First-principles data

Formula; Symmetry; Functional; Result
ScNbO4; F-43m; vdW-DF3-opt1; "cell volume V (Z = 4) 680.2 Å³; volume per atom 28.34 Å³"
diaspore (HAlO2); -; DFT-PBE; cell volume V (16 atoms) 121.4 Å³
monoclinic As2SeS2; C2/m; r2SCAN+rVV10; cell volume V (Z = 4) 456.2 Å³
gamma-Ge3N4; Fd-3m; DFT-PBEsol; "cell volume V 557.4 Å³; number of formula units Z 8"
BaB2H2; P-3m1; MACE-MPA-0 (machine-learned potential); "cell volume V 58.21 Å³; number of atoms in the cell 5"
cubic Y2CoTiO6; Fm-3m; PET-OMat-S (machine-learned potential); "cell volume V 458.4 Å³; number of formula units Z 4"
YSc2Ir9; R-3m; DFT-r2SCAN; cell volume V (hexagonal axes, Z = 3) 607.3 Å³
orthorhombic Li2BaAsH; Cmcm; DFT-r2SCAN; "cell volume V (20 atoms) 375.8 Å³; volume per atom 18.79 Å³"
Li2PbNAs; P4/mmm; PBE+D3(BJ); "cell volume V (5 atoms) 78.43 Å³; volume per atom 15.69 Å³"
tetragonal Sc2Rh5SiB2; P4/mbm; DFT-r2SCAN; cell volume V (Z = 2) 257.4 Å³
tetragonal Ti4IrRh; P4/mmm; DFT-PBEsol; "cell volume V (Z = 1) 89.24 Å³; volume per atom 14.87 Å³"
TmAgSn; P-62m; DFT-r2SCAN; cell volume V (9 atoms) 205.3 Å³
monoclinic CaCu3Ni4V16O48; C2; DFT-HSE06; "cell volume V 1940 Å³; number of atoms in the cell 144"
tetragonal CaPbTe2; P4/mmm; PET-OMAD-S (machine-learned potential); "cell volume V 130.0 Å³; number of atoms in the cell 4; volume per atom 32.50 Å³"
β-tin Si; -; GFN1-xTB (tight binding); "cell volume V 67.27 Å³; number of atoms in the cell 4"
hexagonal Zn2SSe; P63mc; DFT-PBE; "cell volume V 175.9 Å³; number of formula units Z 2; volume per atom 21.99 Å³"